1. monoclinic PdFe3As8 (No. 10): r²SCAN+SOC orbital magnetic moment of palladium with spins along the b axis 0.004 μB
2. WCrNiIr (Pmmm): r²SCAN+SOC orbital magnetic moment of nickel with spins along the a axis 0.024 μB